Calculated properties

MgV5O12 in C2 | HSE12s (remark: another spin order may be lower) | magnetic moment: 3.00 μB/formula unit
Mn7CuN2 in P4/mmm | MVS (remark: another spin order may be lower) | magnetic moment: 25.13 μB/formula unit
CdB2O4 in Pca21 | r2SCANh | magnetic moment: 0.00 μB/formula unit
HoSI in Pmmn | rev-vdW-DF2 (remark: other calculations of this phase find no net moment) | magnetic moment: 4.00 μB/formula unit
Zr6Si in P4/nbm | DFT-r2SCAN | magnetic moment: 0.00 μB/formula unit
Ti5V2MnFe16Si8 in I4/mmm | DFT-r2SCAN | magnetic moment: 4.99 μB/formula unit
Ni5B3O9F in Cm | DFT-r2SCAN (remark: another spin order may be lower) | magnetic moment: 5.99 μB/formula unit
CuMnTeO6 in Pc | r2SCAN+U | magnetic moment: 2.00 μB/formula unit
MnPt6Ga in P4/mmm | DFT-r2SCAN | magnetic moment: 4.79 μB/formula unit
Na3Rh2VSe6 in C2/m | DFT-r2SCAN | magnetic moment: 2.00 μB/formula unit
CuFeSeTe in Pmm2 | rev-vdW-DF2 (remark: other calculations of this phase find no net moment) | magnetic moment: 2.93 μB/formula unit
L12 Fe3Ge | DFT-PBEsol | magnetic moment: 6.24 μB/formula unit